Computed values

Q: What does DFT (r2SCAN) give for Sr2Pt4CuAl3 (P-4m2)?
A: The unscreened free-carrier plasma energy ħω_p is 4.66 eV, the minimum Drude plasma frequency over polarization directions is 3.22 eV, the first (lowest) plasmon energy is 11.92 eV, the quasi-static Q_LSPR (−ε_1/ε_2) at 633 nm is 0.49, the solar absorptance of an opaque sample is 34 % and the visible transmittance T_vis at a film thickness of 10 nm is 33 %.

Q: What does DFT (r2SCAN) give for Ga6RuLa2 (Fm-3m)?
A: The unscreened free-carrier plasma energy ħω_p is 3.52 eV, the first (lowest) plasmon energy is 13.94 eV, the solar absorptance of an opaque sample is 47 %, the visible transmittance T_vis at a film thickness of 10 nm is 23 % and the average imaginary part of the interband relative permittivity (800–2500 nm) is 29.

Q: What does DFT (r2SCAN) give for YZrCu2Ga2 (P-6m2)?
A: The unscreened free-carrier plasma energy ħω_p is 3.31 eV, the minimum Drude plasma frequency over polarization directions is 2.72 eV, the first (lowest) plasmon energy is 13.80 eV, the solar absorptance of an opaque sample is 47 %, the visible transmittance T_vis at a film thickness of 10 nm is 33 % and the width of the photon-energy range with hyperbolic dispersion is 0.00 eV.

Q: What does DFT (r2SCAN) give for Al7Ni4La3 (C2/m)?
A: The unscreened free-carrier plasma energy ħω_p is 2.94 eV, the minimum Drude plasma frequency over polarization directions is 2.07 eV, the first (lowest) plasmon energy is 14.11 eV, the quasi-static Q_LSPR (−ε_1/ε_2) at 633 nm is 0.31, the solar absorptance of an opaque sample is 38 % and the visible transmittance T_vis at a film thickness of 10 nm is 25 %.

Task: estimate the DFT (r2SCAN) result for CuNi4 (I4/m).
Answer: unscreened free-carrier plasma energy ħω_p 6.00 eV, first (lowest) plasmon energy 4.97 eV, width of the transparent window on the high-energy side of the plasmon 0.00 eV, quasi-static Q_LSPR (−ε_1/ε_2) at 633 nm 0.74, solar absorptance of an opaque sample 26 % and visible transmittance T_vis at a film thickness of 10 nm 22 %

Task: estimate the DFT (r2SCAN) result for CuPtNi2 (I-4m2).
Answer: unscreened free-carrier plasma energy ħω_p 5.62 eV, minimum Drude plasma frequency over polarization directions 5.27 eV, quasi-static Q_LSPR (−ε_1/ε_2) at 633 nm 0.61, solar absorptance of an opaque sample 29 %, visible transmittance T_vis at a film thickness of 10 nm 21 % and width of the photon-energy range with hyperbolic dispersion 0.00 eV

Task: estimate the DFT (r2SCAN) result for ZnCuCa2 (Amm2).
Answer: unscreened free-carrier plasma energy ħω_p 4.87 eV, minimum Drude plasma frequency over polarization directions 3.66 eV, first (lowest) plasmon energy 10.55 eV, quasi-static Q_LSPR (−ε_1/ε_2) at 633 nm 1.1, solar absorptance of an opaque sample 27 % and visible transmittance T_vis at a film thickness of 10 nm 44 %

Q: What does DFT (r2SCAN) give for Al4PtPd3Y2 (P-4m2)?
A: The unscreened free-carrier plasma energy ħω_p is 5.01 eV, the minimum Drude plasma frequency over polarization directions is 4.11 eV, the first (lowest) plasmon energy is 14.08 eV, the quasi-static Q_LSPR (−ε_1/ε_2) at 633 nm is 1.2, the solar absorptance of an opaque sample is 32 % and the visible transmittance T_vis at a film thickness of 10 nm is 46 %.

Task: estimate the DFT (r2SCAN) result for NiNdSb2 (P4/nmm).
Answer: unscreened free-carrier plasma energy ħω_p 3.86 eV, minimum Drude plasma frequency over polarization directions 2.21 eV, first (lowest) plasmon energy 15.62 eV, quasi-static Q_LSPR (−ε_1/ε_2) at 633 nm 0.06, solar absorptance of an opaque sample 42 % and visible transmittance T_vis at a film thickness of 10 nm 35 %

Task: estimate the r2SCAN+rVV10 result for La4GeP2S (P2/m).
Answer: unscreened free-carrier plasma energy ħω_p 1.65 eV, minimum Drude plasma frequency over polarization directions 1.36 eV, first (lowest) plasmon energy 11.42 eV, solar absorptance of an opaque sample 65 %, visible transmittance T_vis at a film thickness of 10 nm 51 % and width of the photon-energy range with hyperbolic dispersion 0.00 eV

Q: What does r2SCAN+rVV10 give for La4PSe3 (Cmmm)?
A: The unscreened free-carrier plasma energy ħω_p is 3.79 eV, the minimum Drude plasma frequency over polarization directions is 3.56 eV, the first (lowest) plasmon energy is 1.85 eV, the width of the transparent window on the high-energy side of the plasmon is 0.00 eV, the solar absorptance of an opaque sample is 51 % and the visible transmittance T_vis at a film thickness of 10 nm is 78 %.

Task: estimate the DFT (r2SCAN) result for ZnIr4Ca2P3 (P-4m2).
Answer: unscreened free-carrier plasma energy ħω_p 3.31 eV, minimum Drude plasma frequency over polarization directions 2.79 eV, first (lowest) plasmon energy 19.52 eV, solar absorptance of an opaque sample 46 %, visible transmittance T_vis at a film thickness of 10 nm 23 % and width of the photon-energy range with hyperbolic dispersion 0.00 eV

Q: What does DFT (r2SCAN) give for MnWTa2 (Pmma)?
A: The unscreened free-carrier plasma energy ħω_p is 5.74 eV, the minimum Drude plasma frequency over polarization directions is 5.12 eV, the first (lowest) plasmon energy is 23.03 eV, the solar absorptance of an opaque sample is 39 %, the visible transmittance T_vis at a film thickness of 10 nm is 16 % and the width of the photon-energy range with hyperbolic dispersion is 0.00 eV.

Q: What does r2SCAN+rVV10 give for La6As3Te2Se (C2/m)?
A: The unscreened free-carrier plasma energy ħω_p is 3.48 eV, the minimum Drude plasma frequency over polarization directions is 3.21 eV, the first (lowest) plasmon energy is 1.41 eV, the width of the transparent window on the high-energy side of the plasmon is 0.44 eV, the solar absorptance of an opaque sample is 62 % and the visible transmittance T_vis at a film thickness of 10 nm is 63 %.

Task: estimate the r2SCAN+rVV10 result for Ag2SrTeSe4 (Imma).
Answer: unscreened free-carrier plasma energy ħω_p 1.56 eV, minimum Drude plasma frequency over polarization directions 1.40 eV, first (lowest) plasmon energy 15.33 eV, quasi-static Q_LSPR (−ε_1/ε_2) at 633 nm 0.19, solar absorptance of an opaque sample 44 % and visible transmittance T_vis at a film thickness of 10 nm 25 %

Q: What does DFT (r2SCAN) give for Cu4As (I4/m)?
A: The unscreened free-carrier plasma energy ħω_p is 6.13 eV, the minimum Drude plasma frequency over polarization directions is 5.48 eV, the first (lowest) plasmon energy is 17.21 eV, the quasi-static Q_LSPR (−ε_1/ε_2) at 633 nm is 0.45, the solar absorptance of an opaque sample is 33 % and the visible transmittance T_vis at a film thickness of 10 nm is 23 %.

Q: What does DFT (r2SCAN) give for CuMnLaGe2 (I-4m2)?
A: The unscreened free-carrier plasma energy ħω_p is 3.62 eV, the minimum Drude plasma frequency over polarization directions is 3.54 eV, the first (lowest) plasmon energy is 14.79 eV, the solar absorptance of an opaque sample is 50 %, the visible transmittance T_vis at a film thickness of 10 nm is 25 % and the width of the photon-energy range with hyperbolic dispersion is 0.00 eV.

Q: What does r2SCAN+rVV10 give for YbCaPBr (R3m)?
A: The unscreened free-carrier plasma energy ħω_p is 0.71 eV, the minimum Drude plasma frequency over polarization directions is 0.62 eV, the first (lowest) plasmon energy is 8.60 eV, the solar absorptance of an opaque sample is 79 %, the visible transmittance T_vis at a film thickness of 10 nm is 75 % and the width of the photon-energy range with hyperbolic dispersion is 0.00 eV.

Task: estimate the DFT (r2SCAN) result for ordered Mn3Ge0.5Si0.5 (P4/mmm).
Answer: unscreened free-carrier plasma energy ħω_p 1.89 eV, minimum Drude plasma frequency over polarization directions 1.80 eV, first (lowest) plasmon energy 18.05 eV, solar absorptance of an opaque sample 42 %, visible transmittance T_vis at a film thickness of 10 nm 19 % and width of the photon-energy range with hyperbolic dispersion 0.00 eV

Q: What does DFT (r2SCAN) give for Au6LaCa2 (P6/mmm)?
A: The unscreened free-carrier plasma energy ħω_p is 4.53 eV, the minimum Drude plasma frequency over polarization directions is 3.96 eV, the first (lowest) plasmon energy is 8.33 eV, the quasi-static Q_LSPR (−ε_1/ε_2) at 633 nm is 0.41, the solar absorptance of an opaque sample is 41 % and the visible transmittance T_vis at a film thickness of 10 nm is 44 %.

Q: What does DFT (r2SCAN) give for Zr2ZnAl3 (R-3m)?
A: The unscreened free-carrier plasma energy ħω_p is 2.82 eV, the minimum Drude plasma frequency over polarization directions is 2.71 eV, the first (lowest) plasmon energy is 16.28 eV, the solar absorptance of an opaque sample is 45 %, the visible transmittance T_vis at a film thickness of 10 nm is 19 % and the width of the photon-energy range with hyperbolic dispersion is 0.00 eV.

Task: estimate the DFT (r2SCAN) result for Ag2RuY2 (I4/mmm).
Answer: unscreened free-carrier plasma energy ħω_p 3.60 eV, minimum Drude plasma frequency over polarization directions 3.35 eV, first (lowest) plasmon energy 10.68 eV, quasi-static Q_LSPR (−ε_1/ε_2) at 633 nm 0.20, solar absorptance of an opaque sample 42 % and visible transmittance T_vis at a film thickness of 10 nm 31 %

Q: What does DFT (r2SCAN) give for Pb4La3Li2 (C2/m)?
A: The unscreened free-carrier plasma energy ħω_p is 2.31 eV, the minimum Drude plasma frequency over polarization directions is 1.96 eV, the first (lowest) plasmon energy is 12.19 eV, the solar absorptance of an opaque sample is 50 %, the visible transmittance T_vis at a film thickness of 10 nm is 24 % and the width of the photon-energy range with hyperbolic dispersion is 0.00 eV.

Q: What does DFT (r2SCAN) give for Cu3Mn (I4/mmm)?
A: The unscreened free-carrier plasma energy ħω_p is 7.03 eV, the minimum Drude plasma frequency over polarization directions is 6.98 eV, the first (lowest) plasmon energy is 11.10 eV, the quasi-static Q_LSPR (−ε_1/ε_2) at 633 nm is 0.36, the solar absorptance of an opaque sample is 34 % and the visible transmittance T_vis at a film thickness of 10 nm is 36 %.

Task: estimate the DFT (r2SCAN) result for CuPd5As (P4/mmm).
Answer: unscreened free-carrier plasma energy ħω_p 5.28 eV, minimum Drude plasma frequency over polarization directions 5.08 eV, quasi-static Q_LSPR (−ε_1/ε_2) at 633 nm 0.21, solar absorptance of an opaque sample 36 %, visible transmittance T_vis at a film thickness of 10 nm 26 % and width of the photon-energy range with hyperbolic dispersion 0.00 eV

Q: What does DFT (r2SCAN) give for Ga2Pd2ZrMg (P-3m1)?
A: The unscreened free-carrier plasma energy ħω_p is 5.59 eV, the minimum Drude plasma frequency over polarization directions is 5.31 eV, the first (lowest) plasmon energy is 13.63 eV, the quasi-static Q_LSPR (−ε_1/ε_2) at 633 nm is 0.07, the solar absorptance of an opaque sample is 41 % and the visible transmittance T_vis at a film thickness of 10 nm is 31 %.

Q: What does DFT (r2SCAN) give for MgZr6In (P4/mmm)?
A: The unscreened free-carrier plasma energy ħω_p is 2.93 eV, the first (lowest) plasmon energy is 15.78 eV, the quasi-static Q_LSPR (−ε_1/ε_2) at 633 nm is 0.28, the solar absorptance of an opaque sample is 38 %, the visible transmittance T_vis at a film thickness of 10 nm is 24 % and the width of the photon-energy range with hyperbolic dispersion is 0.00 eV.

Task: estimate the DFT (r2SCAN) result for IrYB4 (Pbam).
Answer: unscreened free-carrier plasma energy ħω_p 3.17 eV, minimum Drude plasma frequency over polarization directions 2.40 eV, first (lowest) plasmon energy 20.81 eV, solar absorptance of an opaque sample 56 %, visible transmittance T_vis at a film thickness of 10 nm 39 % and width of the photon-energy range with hyperbolic dispersion 0.00 eV

Q: What does DFT (r2SCAN) give for CuIrRh6 (P4/mmm)?
A: The unscreened free-carrier plasma energy ħω_p is 5.72 eV, the minimum Drude plasma frequency over polarization directions is 4.88 eV, the first (lowest) plasmon energy is 8.95 eV, the quasi-static Q_LSPR (−ε_1/ε_2) at 633 nm is 1.0, the solar absorptance of an opaque sample is 19 % and the visible transmittance T_vis at a film thickness of 10 nm is 11 %.

Q: What does DFT (r2SCAN) give for TmOs2Si2 (I4/mmm)?
A: The unscreened free-carrier plasma energy ħω_p is 4.76 eV, the minimum Drude plasma frequency over polarization directions is 4.45 eV, the first (lowest) plasmon energy is 21.33 eV, the quasi-static Q_LSPR (−ε_1/ε_2) at 633 nm is 0.07, the solar absorptance of an opaque sample is 47 % and the visible transmittance T_vis at a film thickness of 10 nm is 47 %.

Q: What does DFT (r2SCAN) give for Ru3Mo (P63/mmc)?
A: The unscreened free-carrier plasma energy ħω_p is 6.08 eV, the minimum Drude plasma frequency over polarization directions is 5.28 eV, the first (lowest) plasmon energy is 10.97 eV, the solar absorptance of an opaque sample is 31 %, the visible transmittance T_vis at a film thickness of 10 nm is 9 % and the width of the photon-energy range with hyperbolic dispersion is 0.00 eV.

Task: estimate the DFT (r2SCAN) result for Al2InAu4La (R-3m).
Answer: unscreened free-carrier plasma energy ħω_p 5.12 eV, minimum Drude plasma frequency over polarization directions 2.92 eV, first (lowest) plasmon energy 12.45 eV, solar absorptance of an opaque sample 34 %, visible transmittance T_vis at a film thickness of 10 nm 15 % and width of the photon-energy range with hyperbolic dispersion 0.00 eV